Compound	Symmetry	Functional	Remark	Magnetic moment [μB/formula unit]
monoclinic YFeSi2	P2_1/m, #11	r²SCAN	-	0.00
monoclinic BiInO2F2	P2/c, #13	r²SCAN+rVV10	-	0.00
tetragonal ScMnPd6	P4/mmm, #123	PBEsol	other calculations of this phase find no net moment	4.11
cubic CsSnF3	P2_13, #198	PBE	-	0.00
tetragonal SrHF	P4_2/mmc, #131	optB86b-vdW	-	0.00
monoclinic CsCaGeSe3	Cm, #8	PBE	-	0.00
tetragonal LaRuRhSi2	I-4m2, #119	r²SCAN+rVV10	-	0.00
C15 TaCo2	Fd-3m	LDA	-	0.00
monoclinic Cu2HgSiTe3S	Cm, #8	r²SCAN	-	0.00
orthorhombic LuSe2S	Cmcm, #63	r²SCAN	-	0.00
tetragonal FeIn2O4	I4_1/amd, #141	r²SCAN+U	-	0.00
tetragonal Sr24Ti7SiO40	I-4m2, #119	r²SCANh	-	0.00
tetragonal MgScN	P4_2/mmc, #131	r²SCAN	-	0.00
monoclinic K4AgPu3S8	C2/m, #12	r²SCAN+rVV10	-	13.00
Na2NbO2N	Cmc21	r²SCAN+rVV10	-	0.00
cubic Mn3Co20B6	Fm-3m, #225	r²SCAN	-	37.56